Compound & Symmetry & Method & Interband ε2 (0.5 eV) & Interband ε2 (0.75 eV) & Interband ε2 (1 eV) & Interband ε2 (1.25 eV) & Interband ε2 (1.5 eV) & Interband ε2 (2 eV) \\
\hline
PtTmAs & No. 194 & r2SCAN & 10 & 36 & 26 & 17 & 19 & 14 \\